Computed values

Boltzmann equation in the hybrid HSE06 predicts that LaCu₃Ga₄O₁₂ (Im3̄, no. 204) (temperature: 300) has an avg. phonon linewidth/frequency (300 K, BTE, HSE06) of 1.32 %.